Computed values

tetragonal pentamolybdenum trisilicide, [110] axis strained uniaxially by -0.75% by PBEsol → mean density of states in a window of roughly ±0.4 eV centred on E$_{F}$ 0.653 states/eV per atom, strain energy 1.000 meV atom⁻¹, stress along the uniaxial loading direction (positive for tension) -2.894 GPa
TiNi2ZnAl4 (space group I4/mmm), Mo substituting for Ti, 1 in 4 by r²SCAN+SOC → mean density of states in a window of roughly ±0.4 eV centred on E$_{F}$ 0.331 states/eV per atom
monoclinic silver gallium sulfide Ag$_{2}$GaS$_{3}$ (space group Cc) by PBEsol → mean density of states in a window of roughly ±0.4 eV centred on E$_{F}$ 0.489 states/eV per atom
trigonal ruthenium arsenide Ru$_{3}$As$_{2}$ (space group P$\bar{3}$m1) by N12 → mean density of states in a window of roughly ±0.4 eV centred on E$_{F}$ 0.729 states/eV per atom
CaNi4B (space group P6/mmm), Al substituting for B, 1 in 6 by HISS → mean density of states in a window of roughly ±0.4 eV centred on E$_{F}$ 0.302 states/eV per atom
tetragonal Sr-Mg compound SrMg$_{5}$ (space group P4/mmm), K$_{\mathrm{Sr}}$, 1-in-9 replacement by MGGAC (remark: doubtful) → mean density of states in a window of roughly ±0.4 eV centred on E$_{F}$ 0.399 states/eV per atom
tetragonal Sc-Ti-Ni-Al compound ScTiNi$_{4}$Al$_{2}$ (space group P4/mmm), W$_{\mathrm{Ti}}$, 1-in-4 replacement by r²SCAN+SOC → mean density of states in a window of roughly ±0.4 eV centred on E$_{F}$ 0.639 states/eV per atom
orthorhombic ruthenium copper platinum oxide Ru$_{2}$CuPtO$_{8}$ (space group Immm), (100) biaxial strain, ε = -0.5% by LDA → mean density of states in a window of roughly ±0.4 eV centred on E$_{F}$ 0.637 states/eV per atom
Hf2CoPd9 (space group P4/mmm) by BEEF-vdW → mean density of states in a window of roughly ±0.4 eV centred on E$_{F}$ 0.621 states/eV per atom, spin polarization near the Fermi level -36.42 %, max. atomic spin moment m$_{s}$ 2.199 μ_B
orthorhombic ruthenium indium phosphide Ru$_{6}$In$_{5}$P (space group Immm) by HSE06 → mean density of states in a window of roughly ±0.4 eV centred on E$_{F}$ 0.444 states/eV per atom
monoclinic copper cobalt germanide CuCo$_{2}$Ge$_{2}$ (space group P2/c) by r²SCAN+rVV10 → mean density of states in a window of roughly ±0.4 eV centred on E$_{F}$ 0.457 states/eV per atom, spin polarization near the Fermi level -4.15 %, max. atomic spin moment m$_{s}$ 0.765 μ_B
Fe6Co3Pt2Ni (space group P4mm) by MS-B86bl → mean density of states in a window of roughly ±0.4 eV centred on E$_{F}$ 0.655 states/eV per atom, spin polarization near the Fermi level -54.11 %, max. atomic spin moment m$_{s}$ 3.112 μ_B
tetragonal Ti-V compound TiV (space group P4/nmm) by HSE06 → mean density of states in a window of roughly ±0.4 eV centred on E$_{F}$ 0.938 states/eV per atom
monoclinic lanthanum yttrium tantalum oxide LaY$_{4}$Ta$_{2}$O$_{12}$ (space group Cm) by r²SCAN+D3(BJ)-ATM (remark: doubtful: a missing or small moment may come from starting with too little spin, or none) → mean density of states in a window of roughly ±0.4 eV centred on E$_{F}$ 0.078 states/eV per atom
tetragonal Pd-Cu-Zn compound Pd$_{9}$CuZn$_{2}$ (space group P4/mmm) by r²SCAN+SOC → mean density of states in a window of roughly ±0.4 eV centred on E$_{F}$ 0.808 states/eV per atom
monoclinic Zr-Ta-Cr compound Zr$_{3}$TaCr$_{8}$ (space group Cm), Y$_{\mathrm{Zr}}$ (next to 12 Cr, 3 Ta and 1 Zr), 1-in-9 replacement by r²SCAN → mean density of states in a window of roughly ±0.4 eV centred on E$_{F}$ 0.679 states/eV per atom
hexagonal Zr$_{3}$NiLiCuAl$_{3}$ (space group P$\bar{6}$2c), under 3 GPa pressure by vdW-DF2 → mean density of states in a window of roughly ±0.4 eV centred on E$_{F}$ 0.661 states/eV per atom
Ti3TaC2 (space group P63/mmc), neutral Ta-on-Ti antisite (6-fold site), 48-atom cell by r²SCAN+SOC → mean density of states in a window of roughly ±0.4 eV centred on E$_{F}$ 0.585 states/eV per atom
orthorhombic osmium oxide Os$_{4}$O$_{5}$ (space group Cmcm) by rev-vdW-DF2 → mean density of states in a window of roughly ±0.4 eV centred on E$_{F}$ 0.613 states/eV per atom
monoclinic magnesium ruthenium cobalt antimonide Mg$_{2}$RuCoSb$_{2}$ (space group C2/c), neutral Ru$_{\mathrm{Sb}}$, simulation box of 24 atoms by vdW-DF-cx → mean density of states in a window of roughly ±0.4 eV centred on E$_{F}$ 0.666 states/eV per atom, spin polarization near the Fermi level -1.93 %, total spin moment per cell 3.054 μ_B, max. atomic spin moment m$_{s}$ 0.782 μ_B
LaNi2C4 (space group I41/amd) by PBEsol → mean density of states in a window of roughly ±0.4 eV centred on E$_{F}$ 0.374 states/eV per atom
orthorhombic tantalum gallium nitride Ta$_{4}$Ga$_{2}$N (space group Pbam), neutral V$_{\mathrm{Ga}}$, simulation box of 28 atoms by PBEsol → mean density of states in a window of roughly ±0.4 eV centred on E$_{F}$ 0.513 states/eV per atom
monoclinic ordered Ba$_{0.25}$Sr$_{0.5}$Ca$_{0.25}$Ir (space group Pm), superlattice with a 2 + 2 repeat by PBEsol → mean density of states in a window of roughly ±0.4 eV centred on E$_{F}$ 0.556 states/eV per atom
rhombohedral zirconium niobium selenide ZrNb$_{3}$Se$_{8}$ (space group R$\bar{3}$m), (0001) biaxial strain, ε = -1.2% by MS-PBEl → mean density of states in a window of roughly ±0.4 eV centred on E$_{F}$ 0.491 states/eV per atom